DFT results

## V4GaGe (P4/mmm), (001) in-plane biaxial strain of +2%, no out-of-plane cell relaxation
mBEEF results
density of states N(E) averaged over approximately EF ± 0.2 eV: 0.722 states/eV per atom
E(ε) − E(0): 16.43 meV atom⁻¹
half-trace of the in-plane stress tensor (compression negative): 8.661 GPa

## Mn3Ga2Al2 (C2/m)
DFT (PBEsol) results
density of states N(E) averaged over approximately EF ± 0.2 eV: 0.562 states/eV per atom
spin polarization near EF: -20.22 %
VRH shear modulus G: 72.61 GPa
Young's modulus (Voigt–Reuss–Hill average): 184.2 GPa
largest atomic spin magnetic moment: 2.476 μB
Poisson's ratio (Voigt–Reuss–Hill average): 0.269

## fcc Cu, uniaxial strain ∥ [001]: +1.5%
WC results
density of states N(E) averaged over approximately EF ± 0.2 eV: 0.293 states/eV per atom
average band velocity magnitude at EF: 11.15 10⁵ m/s

## Sr2CaAg6 (P6/mmm), (10-10) face, thickness t = 21.2 Å
SCAN+rVV10 results
density of states N(E) averaged over approximately EF ± 0.2 eV: 0.337 states/eV per atom

## Ti6GaN (R-3)
r2SCAN meta-GGA results
density of states N(E) averaged over approximately EF ± 0.2 eV: 0.834 states/eV per atom

## Ta2Pb (I4/mmm)
LDA+SOC results
density of states N(E) averaged over approximately EF ± 0.2 eV: 0.442 states/eV per atom
average band velocity magnitude at EF: 4.517 10⁵ m/s

## Rh3Sn (I4/mmm)
DFT (PBEsol) results
density of states N(E) averaged over approximately EF ± 0.2 eV: 1.298 states/eV per atom
average band velocity magnitude at EF: 2.045 10⁵ m/s

## Pb2CGe (Fmm2)
DFT (PBEsol) results
density of states N(E) averaged over approximately EF ± 0.2 eV: 0.341 states/eV per atom
average band velocity magnitude at EF: 7.216 10⁵ m/s

## ZnGaSnBi3 (Imm2)
HISS results
density of states N(E) averaged over approximately EF ± 0.2 eV: 0.040 states/eV per atom

## Au5Pd (R32)
AM05 results
density of states N(E) averaged over approximately EF ± 0.2 eV: 0.321 states/eV per atom

## Ti3Ir2NiSi3 (P-62m)
DFT (PBEsol) results
density of states N(E) averaged over approximately EF ± 0.2 eV: 0.876 states/eV per atom
VRH shear modulus G: 78.16 GPa
Young's modulus (Voigt–Reuss–Hill average): 208.9 GPa
C11: 328.2 GPa
C12: 202.6 GPa
C13: 144.9 GPa

## RbCo3O6 (C2/m), (010) face, thickness t = 16.8 Å
r2SCAN meta-GGA results
density of states N(E) averaged over approximately EF ± 0.2 eV: 0.346 states/eV per atom
spin polarization near EF: -98.75 %
largest atomic spin magnetic moment: 2.051 μB